First-principles data

B2 RuTi in Pm-3m
functional: PBE
volume of the conventional unit cell: 29.24 Å³
number of atoms in the cell: 2
volume per atom: 14.62 Å³

trigonal Br6CaNaSm in P-31c
functional: r²SCAN+rVV10
unit cell volume: 584.1 Å³
number of formula units Z: 2
volume per atom: 32.45 Å³